Computed values

At the r²SCAN level, Ca4Ni (Pm-3m) shows a V_zz at the Ni nucleus of 0.00 ×10²¹ V/m².